First-principles data

| compound | symmetry | method | result | observed |
|---|---|---|---|---|
| wurtzite-derived Mg2SbN3 | Cmc2_1, No. 36 | r2SCAN meta-GGA | lowest zone-center optical phonon frequency (negative if imaginary) 139.3 cm-1; mean linear expansion coefficient α at room temperature 4.899 ×10⁻⁶ K⁻¹; Grüneisen parameter at room temperature 0.848; constant-pressure heat capacity at room temperature 107.82 J/(mol K); S at 298.15 K 94.38 J/(mol K) | - |
| Al5InSb6 | R3, No. 146 | DFT (PBEsol) | lowest zone-center optical phonon frequency (negative if imaginary) 40.30 cm-1; mean linear expansion coefficient α at room temperature 3.488 ×10⁻⁶ K⁻¹; Grüneisen parameter at room temperature 0.425; constant-pressure heat capacity at room temperature 276.7 J/(mol K); S at 298.15 K 423.1 J/(mol K) | - |
| YB2C2 | I4/mcm, No. 140 | PET-OMAD-S (machine-learned potential) | lowest zone-center optical phonon frequency (negative if imaginary) 161.8 cm-1; mean linear expansion coefficient α at room temperature 7.568 ×10⁻⁶ K⁻¹; Grüneisen parameter at room temperature 1.487; constant-pressure heat capacity at room temperature 73.00 J/(mol K); S at 298.15 K 62.05 J/(mol K) | - |
| AuTa3 | Cmmm, No. 65 | r2SCAN meta-GGA | lowest zone-center optical phonon frequency (negative if imaginary) 43.47 cm-1; mean linear expansion coefficient α at room temperature 7.840 ×10⁻⁶ K⁻¹; Grüneisen parameter at room temperature 2.070; constant-pressure heat capacity at room temperature 100.32 J/(mol K); S at 298.15 K 162.48 J/(mol K) | - |
| CrB | Cmcm | r2SCAN meta-GGA | lowest zone-center optical phonon frequency (negative if imaginary) 284.1 cm-1; mean linear expansion coefficient α at room temperature 5.440 ×10⁻⁶ K⁻¹; Grüneisen parameter at room temperature 1.545; constant-pressure heat capacity at room temperature 34.28 J/(mol K); S at 298.15 K 25.94 J/(mol K) | linear thermal expansion coefficient 12.3 10⁻⁶/K (300 to 1300 K), heat capacity 8.561 cal/(mol K) (298 K), standard entropy 29 J/(mol K) (orthorhombic, 298 K) |
| TlRhTiMg | F-43m, No. 216 | DFT (PBEsol) | lowest zone-center optical phonon frequency (negative if imaginary) 144.1 cm-1; mean linear expansion coefficient α at room temperature 15.08 ×10⁻⁶ K⁻¹; Grüneisen parameter at room temperature 2.498; constant-pressure heat capacity at room temperature 96.28 J/(mol K); S at 298.15 K 141.88 J/(mol K); birefringence Δn (n_e − n_o) 0.000 | - |
| InRh2Mg | Fm-3m, No. 225 | PET-OMAD-S (machine-learned potential) | lowest zone-center optical phonon frequency (negative if imaginary) 161.2 cm-1; mean linear expansion coefficient α at room temperature 10.70 ×10⁻⁶ K⁻¹; Grüneisen parameter at room temperature 1.857; constant-pressure heat capacity at room temperature 94.88 J/(mol K); S at 298.15 K 126.76 J/(mol K) | - |
| Cr3Si-type RhNb3 | - | r2SCAN meta-GGA | lowest zone-center optical phonon frequency (negative if imaginary) 110.5 cm-1; mean linear expansion coefficient α at room temperature 5.633 ×10⁻⁶ K⁻¹; Grüneisen parameter at room temperature 1.540; constant-pressure heat capacity at room temperature 97.28 J/(mol K); S at 298.15 K 132.36 J/(mol K) | - |